Calculated properties

r2SCAN+rVV10 gives CsRb2VTe4 (space group #19) a conventional cell volume of 1325 Å³ and a number of atoms in the cell of 32.
PBEsol predicts that InGaN2 (space group #160) has a unit cell volume (hexagonal axes) of 160.9 Å³ and a number of formula units Z of 3.
r2SCAN+rVV10 gives SrGeSe2 (space group #26) a unit cell volume of 206.9 Å³ and a number of atoms in the cell of 8.
r2SCAN+rVV10 predicts that ordered In1.5Al0.5Ge0.5Si0.5As2 (space group #31) has a unit cell volume (40 atoms) of 1018 Å³.
r²SCAN predicts that BaPdO3 (space group #186) has a cell volume V (10 atoms) of 151.1 Å³.
PBEsol predicts that RuC (space group F-43m) has a unit-cell volume (Z = 4) of 91.60 Å³.
r2SCAN+rVV10 predicts that Ag2GeSeS2 (space group #36) has a unit cell volume of 554.4 Å³ and a number of atoms in the cell of 24.
PET-OMAD-S (machine-learned potential) predicts that CsRb3I4 (space group #221) has a conventional cell volume of 404.0 Å³ and a number of formula units Z of 1.
r²SCAN predicts that CsLaSiO4 (space group P212121) has a cell volume (28 atoms) of 453.0 Å³.
r²SCAN predicts that Y2Zn2InH2 (space group #100) has a cell volume (Z = 2) of 232.0 Å³.
PBE+D3(BJ) predicts that NiSePS2 (space group #5) has a unit cell volume (20 atoms) of 372.0 Å³.
r²SCAN predicts that InAl5N4As2 (space group R3) has a volume of the conventional unit cell (hexagonal axes, 36 atoms) of 567.8 Å³ and a volume per atom of 15.77 Å³.
r2SCAN+D3(BJ) gives Sn2TaSe4Te2 (space group #156) a cell volume V of 240.5 Å³ and a number of atoms in the cell of 9.
r2SCAN+rVV10 gives Ni3CuGaGe3 (space group #6) a unit cell volume (8 atoms) of 107.4 Å³.
r²SCAN predicts that Rh2NiPtPb8 (space group P422) has a unit cell volume (12 atoms) of 269.0 Å³ and a volume per atom of 22.42 Å³.
PBEsol gives Sn4Se3S (space group #5) a conventional cell volume of 415.1 Å³ and a number of formula units Z of 2.